First-principles data

compound, space group, system, functional, remark, result
Pd3TeSe5, R3, -, PBEsol+DMFT, -, maximum long-time d-shell magnetic moment in the paramagnetic phase 0.041 Bohr magnetons; max. instantaneous d moment 0.932 Bohr magnetons; quasiparticle mass enhancement 1.033
α-WP2, -, "vanadium substitutional on tungsten, x_V = 25%", PBEsol+DMFT, -, maximum long-time d-shell magnetic moment in the paramagnetic phase 0.250 Bohr magnetons; max. instantaneous d moment 1.811 Bohr magnetons
α-Ti, -, "-2.4% [1-100] uniaxial strain, lateral dimensions fixed", PBEsol+DMFT, -, maximum long-time d-shell magnetic moment in the paramagnetic phase 0.136 Bohr magnetons; max. instantaneous d moment 1.676 Bohr magnetons; quasiparticle mass enhancement 1.200
V8Pd, I4/mmm, at 4.5 GPa, PBEsol+DMFT, -, maximum long-time d-shell magnetic moment in the paramagnetic phase 0.215 Bohr magnetons; max. instantaneous d moment 1.912 Bohr magnetons; quasiparticle mass enhancement 1.284
CaCoOS, Cmc21, -, PBEsol+DMFT, -, maximum long-time d-shell magnetic moment in the paramagnetic phase 2.782 Bohr magnetons; max. instantaneous d moment 2.826 Bohr magnetons
VTi3S4Te4, P3m1, -, PBEsol+DMFT, -, maximum long-time d-shell magnetic moment in the paramagnetic phase 1.256 Bohr magnetons; max. instantaneous d moment 2.315 Bohr magnetons; quasiparticle mass enhancement 1.894
AuCu4Ni2, P-1, -, PBEsol+DMFT, -, maximum long-time d-shell magnetic moment in the paramagnetic phase 0.191 Bohr magnetons; max. instantaneous d moment 0.982 Bohr magnetons; quasiparticle mass enhancement 1.629
Mg2MnCdSeTe3, Pm, -, PBEsol+DMFT, not the ground state, maximum long-time d-shell magnetic moment in the paramagnetic phase 4.835 Bohr magnetons; max. instantaneous d moment 4.852 Bohr magnetons
Na2AuCoO4, Amm2, -, PBEsol+DMFT, not the ground state, maximum long-time d-shell magnetic moment in the paramagnetic phase 1.999 Bohr magnetons; max. instantaneous d moment 2.171 Bohr magnetons
BaFe2Si2N, I4/mmm, -, PBEsol+DMFT, -, maximum long-time d-shell magnetic moment in the paramagnetic phase 1.171 Bohr magnetons; max. instantaneous d moment 2.039 Bohr magnetons; quasiparticle mass enhancement 2.915
Sr2PtNiO6, R-3, -0.5% biaxial strain in the (11-20) plane, PBEsol+DMFT, -, maximum long-time d-shell magnetic moment in the paramagnetic phase 0.252 Bohr magnetons; max. instantaneous d moment 1.281 Bohr magnetons
Cs2CaMn2Te4, C2/m, -, PBEsol+DMFT, -, maximum long-time d-shell magnetic moment in the paramagnetic phase 4.794 Bohr magnetons; max. instantaneous d moment 4.816 Bohr magnetons